Task: estimate the DFT (r2SCAN) result for CaBi<sub>2</sub>O<sub>6</sub> (No. 162) (600 K).
Answer: median free path (heat carriers) 16 nm, median speed (heat carriers) 2.3 km/s and median lifetime (heat carriers) 5.9 ps